Computed values

According to r2SCAN with spin-orbit coupling, the calcium cerium bismuth oxide CaCeBi₂O₆ (space group P2/m) has a r2SCAN spin splitting at the valence band maximum of 0.000 meV, an α_R (VBM, r2SCAN) of 0.00 eV Å, a r2SCAN spin splitting at the conduction band minimum of 0.000 meV, a Rashba parameter at the conduction band minimum (r2SCAN) of 0.00 eV Å and a valley splitting energy at the top of the valence band with the r2SCAN meta-GGA of 0.000 meV.

According to r2SCAN with spin-orbit coupling, the potassium tin hydride KSn₂H (space group P3m1) has a r2SCAN spin splitting at the valence band maximum of 0.000 meV, an α_R (VBM, r2SCAN) of 0.00 eV Å, a r2SCAN spin splitting at the conduction band minimum of 10 meV, a Rashba parameter at the conduction band minimum (r2SCAN) of 0.90 eV Å and a r²SCAN single-axis weight of the spin polarisation at the bottom of the conduction band of 50 %.

According to r2SCAN with spin-orbit coupling, the calcium lutetium hafnium oxide CaLu₂HfO₆ (space group P2₁) has a r2SCAN spin splitting at the valence band maximum of 5 meV, an α_R (VBM, r2SCAN) of 0.11 eV Å, a uniaxial share of the spin texture around the valence band maximum, calculated with r2SCAN of 74 %, a r2SCAN overall share of valence-band-edge spins along a single axis of 65 % and a r2SCAN spin splitting at the conduction band minimum of 19 meV.

According to r2SCAN with spin-orbit coupling, the strontium lead sulfide SrPbS₂ (space group P4/mmm) has a r2SCAN spin splitting at the valence band maximum of 0.000 meV, an α_R (VBM, r2SCAN) of 0.00 eV Å, a r2SCAN spin splitting at the conduction band minimum of 0.000 meV, a Rashba parameter at the conduction band minimum (r2SCAN) of 0.00 eV Å and a valley splitting energy at the top of the valence band with the r2SCAN meta-GGA of 0.000 meV.

At the r2SCAN with spin-orbit coupling level, CaICl (calcium chloride iodide) (space group P3̄m1) shows a r2SCAN spin splitting at the valence band maximum of 0.000 meV, an α_R (VBM, r2SCAN) of 0.00 eV Å, a r2SCAN spin splitting at the conduction band minimum of 0.000 meV, a Rashba parameter at the conduction band minimum (r2SCAN) of 0.00 eV Å and a valley splitting energy at the top of the valence band with the r2SCAN meta-GGA of 0.000 meV.

At the r2SCAN with spin-orbit coupling level, the rubidium mercury fluoride Rb₃HgF₅ (space group C2/c) shows a r2SCAN spin splitting at the valence band maximum of 0.000 meV, an α_R (VBM, r2SCAN) of 0.00 eV Å, a r2SCAN spin splitting at the conduction band minimum of 0.000 meV, a Rashba parameter at the conduction band minimum (r2SCAN) of 0.00 eV Å and a valley splitting energy at the top of the valence band with the r2SCAN meta-GGA of 0.000 meV.

At the r2SCAN with spin-orbit coupling level, BaHf(BO₃)₂ (space group R3̄c) shows a r2SCAN spin splitting at the valence band maximum of 0.000 meV, an α_R (VBM, r2SCAN) of 0.00 eV Å, a r2SCAN spin splitting at the conduction band minimum of 0.000 meV, a Rashba parameter at the conduction band minimum (r2SCAN) of 0.00 eV Å and a valley splitting energy at the top of the valence band with the r2SCAN meta-GGA of 0.000 meV.

At the r2SCAN with spin-orbit coupling level, CaMg2N2 (space group P-3m1) shows a r2SCAN spin splitting at the valence band maximum of 0.000 meV, an α_R (VBM, r2SCAN) of 0.00 eV Å, a r2SCAN spin splitting at the conduction band minimum of 0.000 meV, a Rashba parameter at the conduction band minimum (r2SCAN) of 0.00 eV Å and a valley splitting energy at the top of the valence band with the r2SCAN meta-GGA of 0.000 meV.

At the r2SCAN with spin-orbit coupling level, NaTaSe2 (space group P63/mmc) shows a r2SCAN spin splitting at the valence band maximum of 0.000 meV, an α_R (VBM, r2SCAN) of 0.00 eV Å, a r2SCAN spin splitting at the conduction band minimum of 0.000 meV, a Rashba parameter at the conduction band minimum (r2SCAN) of 0.00 eV Å and a valley splitting energy at the top of the valence band with the r2SCAN meta-GGA of 0.000 meV.

According to r2SCAN with spin-orbit coupling, the thallium mercury oxide Tl₂HgO₂ (space group C2/m) has a r2SCAN spin splitting at the valence band maximum of 0.000 meV, an α_R (VBM, r2SCAN) of 0.00 eV Å, a r2SCAN spin splitting at the conduction band minimum of 0.000 meV, a Rashba parameter at the conduction band minimum (r2SCAN) of 0.00 eV Å and a valley splitting energy at the top of the valence band with the r2SCAN meta-GGA of 0.000 meV.

At the r2SCAN with spin-orbit coupling level, Os₃GaSiP (space group P2₁2₁2₁) shows a r2SCAN spin splitting at the valence band maximum of 316 meV, a r2SCAN spin splitting at the conduction band minimum of 138 meV, a Rashba parameter at the conduction band minimum (r2SCAN) of 0.85 eV Å, a r²SCAN single-axis weight of the spin polarisation at the bottom of the conduction band of 100 % and an overall proportion of CBM spin polarization along one axis from r2SCAN of 100 %.

At the r2SCAN with spin-orbit coupling level, Tl₃VO₄ (thallium(I) orthovanadate) (space group I4̄3m) shows a r2SCAN spin splitting at the valence band maximum of 0.000 meV, a conduction-band Δ_SO (r2SCAN+SOC) of 0.428 eV, a r2SCAN spin splitting at the conduction band minimum of 0.000 meV, a Rashba parameter at the conduction band minimum (r2SCAN) of 0.00 eV Å and a valley splitting energy at the top of the valence band with the r2SCAN meta-GGA of 0.000 meV.